Calculated properties

Calculations on the aluminum tungsten nitride AlWN3 in Ama2, orthorhombic with PET-OMAD-S (machine-learned potential) yield an atomic volume of 13.0 A^3/atom.
With HSE06, we obtain for Zr4SiGe in P4/mbm, tetragonal (2:2 superlattice) a calculated VBM–CBM gap of 0.00 eV.
Calculations on K2NaInP2 in Ibam with r²SCAN+rVV10 yield an In rms displacement from equilibrium along a, ⟨u_a²⟩^(1/2), at 298 K of 0.104 Å, an rms displacement of In along the b axis at 298 K of 0.113 Å, an rms displacement of In along c at 298 K of 0.096 Å, a P rms displacement from equilibrium along a, ⟨u_a²⟩^(1/2), at 298 K of 0.110 Å, an rms displacement of P along the b axis at 298 K of 0.117 Å and an rms displacement of P along c at 298 K of 0.107 Å.
With r²SCAN+rVV10, we obtain for the tin molybdenum oxide SnMoO5 in Pbcn, orthorhombic a density of 5.77 g cm⁻³, a signed distance to the hull of all other phases (positive above) of 54 meV per atom and an E_coh of 5.37 eV atom⁻¹.
Calculations on the neptunium tin fluoride NpSn2F8 in C2/m, monoclinic with r²SCAN+rVV10 yield an electron effective mass for density of states calculations of 16 mₑ, an effective density of states in the conduction band at 300 K of 1.5e+21 cm^-3, a separation between the lowest conduction band and the next one of the same spin of 0.06 eV, an E_CBM(opposite spin) − E_CBM of 0.91 eV, an effective mass (holes) of 4.5 mₑ and a hole density-of-states effective mass of 4.2 mₑ.
Calculations on an Au(111) coating on A-type sesquioxide-structured La2O3(0001) with r²SCAN+rVV10 (remark: this method failed a lab check: a work of adhesion's change between two substrates) yield a work of separation of 0.77 J/m^2, a work of adhesion (limited to the metal's work of cohesion) of 0.77 J/m^2 and a wetting angle of 112 °.
With r2SCAN, we obtain for the yttrium manganese ruthenium carbide YMnRuC2 in I-4m2, tetragonal an Y 4d projected DOS at the Fermi level (states/eV per Y atom) of 0.49, a Mn 3d projected DOS at the Fermi level (states/eV per Mn atom) of 0.58, a Ru 4d projected DOS at the Fermi level (states/eV per Ru atom) of 0.41 and a C 2p projected DOS at the Fermi level (states/eV per C atom) of 0.20.
With r²SCAN+rVV10 with HSE06 band edges, we obtain for R-3m GeSb2Te4(0001) on Fm-3m K2PdCl6(111) a valence-band offset (GeSb2Te4 minus K2PdCl6) of 2.17 eV and a conduction-band offset (GeSb2Te4 minus K2PdCl6) of 0.256 eV.
Calculations on the (010) surface plane of magnesium zinc oxide MgZn3O4 in Cm, monoclinic (terminated by MgZn3O4 over MgZn3O4) with r2SCAN yield an isotropic surface stress f (tensile positive) of -0.6 N/m.
Calculations on silicon(II) sulfide in Cmc2_1, orthorhombic with HSE06 yield a calculated VBM–CBM gap of 0.83 eV.
With r2SCAN, we obtain for La3Ir2Sn7 intermetallic in Cmmm, orthorhombic a (ρλ)_max (worst transport axis) of 47.3 ×10⁻¹⁶ Ω m².
With r²SCAN+rVV10, we obtain for the potassium sodium samarium iodide KNa2SmI6 in R3, rhombohedral a hole eff. mass (ab plane) of 7.8 mₑ and a hole effective mass along c of 3.0 mₑ.
Calculations on ZrS2 in P63mc with r²SCAN+rVV10 yield a number of electrons in occupied 4d states per Zr atom of 2.6, a number of electrons in occupied 3p states per S atom of 4.6 and a centre of gravity of the occupied S 3p states with respect to the top of the valence band of -2.33 eV.
With r2SCAN, we obtain for Zn2Rh2CoFeTa2 in P-4m2, tetragonal a heat of formation of -0.35 eV atom⁻¹.
Calculations on the random-alloy phase of Ni2Ge0.75Fe0.25O4 in Fd-3m, cubic with r²SCAN+U yield a mixing enthalpy of 4.5 meV per atom, a solid-solution interaction parameter W of 0.169 eV per shared site, a net spin magnetization of 0.36 μB per atom, a density of 5.91 g cm⁻³ and an excess volume relative to Vegard's law of 0.1 %.
Calculations on C2H2O4·2H2O in P2_1/c, monoclinic with r²SCAN+rVV10 yield an electron effective mass for density of states calculations of 8.1 mₑ, an effective density of states in the conduction band at 300 K of 5.8e+20 cm^-3, an energy separation to the next conduction band of 0.00 eV, an effective mass (holes) of 8.2 mₑ, a hole density-of-states effective mass of 16 mₑ and an effective valence band density of states (300 K) of 1.6e+21 cm^-3.